Within PBEsol+DMFT at 600 K with a fixed double counting, ZrNi<sub>2</sub>Al<sub>5</sub> [I4/mmm, tetragonal] is found to have a smaller of the magnetic-ion shares of the valence and conduction band edge states in DMFT, taken as 0 when no gap exists or a wide band sets it of 0.00 % and an electronic heat capacity coefficient by DMFT of 6.16 mJ/(mol K²).

Within PBEsol+DMFT at 600 K with a fixed double counting, NiPt [I41/amd] (double counting: fixed, bands: pbesol, kelvin: 600) is found to have a smaller of the magnetic-ion shares of the valence and conduction band edge states in DMFT, taken as 0 when no gap exists or a wide band sets it of 0.00 % and an electronic heat capacity coefficient by DMFT of 16.2 mJ/(mol K²). When Pt0.5Ni0.5 (alloy, disordered fcc, Fm-3m) is measured, the Sommerfeld coefficient is 12.81 mJ/(mol K²) (polycrystal, disordered, low-temperature specific heat).

Within r²SCAN+DMFT at 600 K with a fixed double counting, NiPtCu [I4mm, tetragonal] (double counting: fixed, bands: r2scan, kelvin: 600) is found to have a smaller of the magnetic-ion shares of the valence and conduction band edge states in DMFT, taken as 0 when no gap exists or a wide band sets it of 0.00 % and an electronic heat capacity coefficient by DMFT of 19.2 mJ/(mol K²).

Within PBEsol+DMFT at 600 K with a fixed double counting, Ti<sub>4</sub>AlGe<sub>6</sub>Si [I-4m2, tetragonal] is found to have a smaller of the magnetic-ion shares of the valence and conduction band edge states in DMFT, taken as 0 when no gap exists or a wide band sets it of 0.00 % and an electronic heat capacity coefficient by DMFT of 5.93 mJ/(mol K²).

Ti<sub>5</sub>Fe<sub>3</sub> [Immm, orthorhombic] (double counting: fixed, bands: pbesol, kelvin: 600) was studied in PBEsol+DMFT at 600 K with a fixed double counting, where its smaller of the magnetic-ion shares of the valence and conduction band edge states in DMFT, taken as 0 when no gap exists or a wide band sets it equals 0.00 % and its electronic heat capacity coefficient by DMFT equals 16.88 mJ/(mol K²).

Within r²SCAN+DMFT at 600 K with a fixed double counting, Co<sub>3</sub>NiAlSi<sub>3</sub> [P1, triclinic] (double counting: fixed, bands: r2scan, kelvin: 600) is found to have a smaller of the magnetic-ion shares of the valence and conduction band edge states in DMFT, taken as 0 when no gap exists or a wide band sets it of 0.00 % and an electronic heat capacity coefficient by DMFT of 3.2 mJ/(mol K²).

La<sub>12</sub>CoNi<sub>6</sub> [Im-3, cubic] (double counting: fixed, bands: pbesol, kelvin: 600) was studied in PBEsol+DMFT at 600 K with a fixed double counting, where its smaller of the magnetic-ion shares of the valence and conduction band edge states in DMFT, taken as 0 when no gap exists or a wide band sets it equals 0.00 % and its electronic heat capacity coefficient by DMFT equals 99 mJ/(mol K²).

V<sub>6</sub>Fe<sub>3</sub>B [Cmcm, orthorhombic] (double counting: fixed, bands: r2scan, kelvin: 600) was studied in r²SCAN+DMFT at 600 K with a fixed double counting, where its smaller of the magnetic-ion shares of the valence and conduction band edge states in DMFT, taken as 0 when no gap exists or a wide band sets it equals 0.00 % and its electronic heat capacity coefficient by DMFT equals 58 mJ/(mol K²).

Ti<sub>2</sub>Te<sub>3</sub> [R-3c, rhombohedral] (double counting: fixed, bands: r2scan, kelvin: 600) was studied in r²SCAN+DMFT at 600 K with a fixed double counting, where its smaller of the magnetic-ion shares of the valence and conduction band edge states in DMFT, taken as 0 when no gap exists or a wide band sets it equals 0.00 % and its electronic heat capacity coefficient by DMFT equals 19.5 mJ/(mol K²).

NbV<sub>2</sub>Ga [Fm-3m, cubic] (double counting: fixed, bands: pbesol, kelvin: 600) was studied in PBEsol+DMFT at 600 K with a fixed double counting, where its smaller of the magnetic-ion shares of the valence and conduction band edge states in DMFT, taken as 0 when no gap exists or a wide band sets it equals 0.00 % and its electronic heat capacity coefficient by DMFT equals 8.4 mJ/(mol K²).

Ti<sub>4</sub>WBi<sub>2</sub> [I4/mcm, tetragonal] was studied in r²SCAN+DMFT at 600 K with a fixed double counting, where its smaller of the magnetic-ion shares of the valence and conduction band edge states in DMFT, taken as 0 when no gap exists or a wide band sets it equals 0.00 % and its electronic heat capacity coefficient by DMFT equals 8.4 mJ/(mol K²).

V3Mn6C [I4/mmm] (double counting: fixed, bands: r2scan, kelvin: 600) was studied in r²SCAN+DMFT at 600 K with a fixed double counting, where its smaller of the magnetic-ion shares of the valence and conduction band edge states in DMFT, taken as 0 when no gap exists or a wide band sets it equals 0.00 % and its electronic heat capacity coefficient by DMFT equals 66 mJ/(mol K²).

Within PBEsol+DMFT at 600 K with a fixed double counting, Hf<sub>5</sub>TiC<sub>6</sub> [C2/m, monoclinic] is found to have a smaller of the magnetic-ion shares of the valence and conduction band edge states in DMFT, taken as 0 when no gap exists or a wide band sets it of 0.00 % and an electronic heat capacity coefficient by DMFT of 4.13 mJ/(mol K²).

Within r²SCAN+DMFT at 600 K with a fixed double counting, VS<sub>2</sub> (vanadium disulfide) [I-4m2, tetragonal] (double counting: fixed, bands: r2scan, kelvin: 600) is found to have a smaller of the magnetic-ion shares of the valence and conduction band edge states in DMFT, taken as 0 when no gap exists or a wide band sets it of 0.00 % and an electronic heat capacity coefficient by DMFT of 9.3 mJ/(mol K²).

Within r²SCAN+DMFT at 600 K with a fixed double counting, TiNbVAl [F-43m, cubic] (double counting: fixed, bands: r2scan, kelvin: 600) is found to have a smaller of the magnetic-ion shares of the valence and conduction band edge states in DMFT, taken as 0 when no gap exists or a wide band sets it of 0.00 % and an electronic heat capacity coefficient by DMFT of 12.8 mJ/(mol K²).

Within r²SCAN+DMFT at 600 K with a fixed double counting, GdScV<sub>2</sub>Ge<sub>2</sub> [I4mm, tetragonal] (double counting: fixed, bands: r2scan, kelvin: 600) is found to have a smaller of the magnetic-ion shares of the valence and conduction band edge states in DMFT, taken as 0 when no gap exists or a wide band sets it of 0.00 % and an electronic heat capacity coefficient by DMFT of 21.0 mJ/(mol K²).